Calculated properties

With PBEsol, we obtain for BaCuPbO4 (space group I4mm) a unit cell volume of 191.7 Å³, a number of formula units Z of 2 and a volume per atom of 13.69 Å³. With HSE06, we obtain for La3Sc3As2S (space group Cm) a unit cell volume of 464.3 Å³, a number of atoms in the cell of 18 and a volume per atom of 25.79 Å³. With optB86b-vdW, we obtain for (NO2)H4F5 (space group C2) a unit cell volume (24 atoms) of 264.2 Å³. With r2SCAN, we obtain for Zn2(C2H8N2)(HPO3)2 (space group P21/c) a unit cell volume of 490.6 Å³ and a number of atoms in the cell of 48. Calculations on Cs2NaFeF6 (space group Fm-3m) with SevenNet-0 (machine-learned potential) yield a unit cell volume of 698.3 Å³, a number of atoms in the cell of 40 and a volume per atom of 17.46 Å³. With r2SCAN, we obtain for MnFeAl2 (space group I4/mmm) a unit cell volume (Z = 2) of 107.0 Å³ and a volume per atom of 13.37 Å³. With r2SCAN, we obtain for V3ZnN (space group R-3m) a unit cell volume (hexagonal axes) of 184.8 Å³ and a number of formula units Z of 3. Calculations on ZnBeSe2 (space group Pna21) with HSE06 yield a unit cell volume (Z = 4) of 317.6 Å³ and a volume per atom of 19.85 Å³. Calculations on CuGaC2O6 (space group R-3) with MACE-MPA-0 (machine-learned potential) yield a unit cell volume (hexagonal axes, Z = 3) of 302.4 Å³. With r2SCAN+U+rVV10, we obtain for Li2Fe2O3 (space group C2) a unit cell volume (Z = 2) of 128.8 Å³ and a volume per atom of 9.200 Å³. With N12, we obtain for TiZrCoSi2 (space group F222) a unit cell volume of 297.7 Å³ and a number of atoms in the cell of 20. With r2SCAN+rVV10, we obtain for Ba8Bi5Se (space group I-4) a unit cell volume of 1154 Å³ and a number of formula units Z of 2.